Q: What does r2SCAN give for Li1 Te2 Tl1 (I-42d, tetragonal) (temperature: 300)?
A: The lattice thermal conductivity in its best direction at 300 K by the Boltzmann equation in r2SCAN is 2.36 W/(m K), the mean lattice thermal conductivity with one isotope of each element at 300 K by the Boltzmann equation in r2SCAN is 2.22 W/(m K), the share of the heat-carrying phonons' scattering that is by four-phonon collisions at 300 K by the Boltzmann equation in r2SCAN is 22.0 %, the free path beyond which half of the heat is carried at 300 K by the Boltzmann equation in r2SCAN is 116.6 nm, the lattice thermal conductivity along a at 300 K by the Boltzmann equation in r2SCAN is 2.12 W/(m K) and the lattice thermal conductivity along b at 300 K by the Boltzmann equation in r2SCAN is 2.12 W/(m K).

Task: estimate the r2SCAN result for ordered Mg0.5Hg0.5O (R-3m, rhombohedral) (at a temperature of 300 K).
Answer: cubic forces at classical thermal displacements percent of harmonic 17, four phonon percent of heat carrying phonons scattering 8 and tunnelling percent of conductivity 1

Q: What does r²SCAN with spin–orbit coupling give for O5 Sr3 Ti1 (I4/mcm, tetragonal)?
A: The valence spin splitting is 0.00 meV, the valence spin splitting coefficient α is 0.00 eV Å, the conduction spin splitting is 0.00 meV and the conduction spin splitting coefficient α is 0.00 eV Å.

Task: estimate the r²SCAN with HSE06 band edges result for aluminum substituting for tin in Cd1 F6 Sn1 (R-3, rhombohedral) (remark: further charges may be stable).
Answer: unpaired electrons (charge 0) 1 and unpaired electrons (charge -1) 0.00

Task: estimate the r²SCAN+rVV10 result for ordered AgTe0.5SeS0.5 (Cc, monoclinic).
Answer: vibrational free energy (50 K) 20 meV/atom, vibrational free energy (100 K) 12 meV/atom, vibrational free energy (200 K) -17 meV/atom, vibrational free energy (298 K) -59 meV/atom, vibrational free energy (600 K) -229 meV/atom and vibrational free energy (1000 K) -514 meV/atom

Task: estimate the r²SCAN+U result for Ba1 Co3 Ni1 O8 (R-3m, rhombohedral).
Answer: hole mass (in the ab plane) 0.50 m_e and hole mass (along c) 2.2 m_e

Task: estimate the r2SCAN result for Ag2 Ba1 O2 (103) (I4_1/amd, tetragonal).
Answer: surface energy 0.7 J/m2

Task: estimate the r2SCAN result for a germanium–germanium defect pair (Ge(Al)–Ge(Al)) in aluminum nitride.
Answer: transition level above valence band (+2/0) 3.52 eV

Q: What does GW (G0W0 from r²SCAN) give for Ga1 O8 V3 (Cm, monoclinic)?
A: The distance between the two spins' valence tops is 2.66 eV, the distance between the two spins' conduction bottoms is 0.30 eV, the quasiparticle weight at valence top is 0.65 and the quasiparticle weight at conduction bottom is 0.65.

Task: estimate the r²SCAN+SOC result for neutral antisite nitrogen on the arsenic sublattice in Al1 As1 In2 N2 (Imm2, orthorhombic) (30 atoms/cell).
Answer: density of states within about 0.4 eV of the Fermi level 0.055 states/eV per atom

Task: estimate the r²SCAN+rVV10 result for Sc2 Se4 Sr1 (Pnma, orthorhombic).
Answer: mean Bader charge (Sr) 1.51 e, mean Bader charge (Sc) 1.82 e and mean Bader charge (Se) -1.29 e

Q: What does LDA give for YZr2N3 (I4/mmm)?
A: The net magnetic moment is 0.0 μB/atom.

Task: estimate the r2SCAN result for the (01-11) surface of BeScON (P3m1) (remark: may be polar).
Answer: surface energy 1.5 J/m2

Task: estimate the r²SCAN+rVV10 result for Be1 Cl5 Rb1 Sr1 (C2/c, monoclinic).
Answer: nearest neighbours (Be–Cl) 2.04 Å, nearest neighbours (Sr–Cl) 2.74 Å and nearest neighbours (Rb–Cl) 3.07 Å

Task: estimate the r2SCAN result for C2 Cl9 Pr5 (P-1, triclinic).
Answer: bulk modulus 39 GPa

Q: What does r2SCAN give for Y3Cu2Ga3 (Cmcm)?
A: The shear modulus is 49 GPa and the Young's modulus is 123 GPa.

Task: estimate the r²SCAN+rVV10 result for C16H8Cl2N6NiO4 (P-1, triclinic).
Answer: hole mass within layers 8.9 m_e, hole density of states mass 5.5 m_e, effective density of valence states at 300 K 3.2e+20 per cm³, distance to the next valence band of its spin 0.11 eV and distance to the valence top of the other spin 0.08 eV

Q: What does r²SCAN+rVV10 shifted to the HSE06 gap give for Br8 Li2 Pb1 Th1 (P-1, triclinic)?
A: The onset of direct absorption at 1 per μm is 4.54 eV, the computed onset above band gap is 0.24 eV, the onset of direct absorption at 10 per μm is 4.82 eV, the direct absorption at 589 nm is 0.00 per μm and the efficiency of an ideal solar cell 0.5 μm thick by direct absorption is 0.0 %.

Task: estimate the r²SCAN with HSE06 band edges result for Mo on Y's site in Y2Mo3O12 (Pba2) (site 4c at 0.19 0.5 0.47).
Answer: unpaired electrons (charge +3) 0.00, unpaired electrons (charge +2) 1, unpaired electrons (charge +1) 2 and unpaired electrons (charge 0) 3

Task: estimate the r2SCAN result for ordered Cs0.25Rb0.25Na0.5I (P2/m, monoclinic).
Answer: r2SCAN gap without the coupling 4.29 eV

Q: What does r2SCAN give for Ti4IrGa (C2/m)?
A: The states at the Fermi level is 0.65 per eV per atom.

Task: estimate the PBEsol result for ordered Mg2.5Cd0.5Zn2Sn (I4/mmm, tetragonal) (+2.4% biaxial strain parallel to (001)).
Answer: volume 20 Å³/atom

Task: estimate the r²SCAN+rVV10 result for LiSbPo2 (C2/c).
Answer: resistivity times mean free path along worst axis 199 ×10⁻¹⁶ Ω m²

Task: estimate the HSE06 result for Ce3AgGeS7 (P63).
Answer: computed band gap 2.8 eV

Q: What does r2SCAN give for La2Ga3Si (Pmm2)?
A: The formation energy is -0.8 eV/atom.

Q: What does PBEsol give for Au6 Pb1 Sn1 (P4/nmm, tetragonal)?
A: The density is 15.87 g/cm³, the energy above competing phases is 72 meV/atom and the states at Fermi level is 0.47 per eV per atom.

Q: What does PET-OMat-S (machine-learned potential) give for Ta3NbRu3Co (Amm2) (+4.5% shear strain between [100] and [001])?
A: The energy relative to the unstrained cell is 5.058 meV/atom and the shear stress is 2.264 GPa.

Q: What does r2SCAN give for ordered BaCu2Sn0.5Ge1.5 (P-4m2, tetragonal)?
A: The electrons per atom (filled shells, Sn 5p) is 3.1, the band centre from the Fermi level (filled shells, Sn 5p) is -2.81 eV, the electrons per atom (filled shells, Ge 4s) is 1.7, the band centre from the Fermi level (filled shells, Ge 4s) is -8.22 eV, the electrons per atom (filled shells, Ge 4p) is 3.5 and the band centre from the Fermi level (filled shells, Ge 4p) is -2.42 eV.

Q: What does r2SCAN give for Mn1 Ta4 W1 (P4/mmm, tetragonal)?
A: The nearest neighbours (Ta–Mn) is 2.69 Å and the nearest neighbours (Ta–W) is 2.76 Å.

Task: estimate the r2SCAN result for CoPd4In3 (P2/m) (+0.8% biaxial strain in the (001) plane).
Answer: net magnetic moment 0.0 μB/atom

Task: estimate the r2SCAN result for Pt1 Ru4 Zr5 (P4/mmm, tetragonal).
Answer: permittivity at 633 nm (ε1) 1.3 and permittivity at 633 nm (ε2) 18

Q: What does r²SCAN with spin–orbit coupling give for electrons in 21H-SiC (P3m1)?
A: The Seebeck coefficient at 900 K (doping 1e+18 per cm³) is -539 μV/K, the Seebeck coefficient at 900 K (doping 1e+19 per cm³) is -341 μV/K and the Seebeck coefficient at 900 K (doping 1e+20 per cm³) is -153 μV/K.